Within DD-r²SCANH with spin-orbit coupling, Ga2Al4O9 in C2/m is found to have a calculated band-gap energy of 7.35 eV.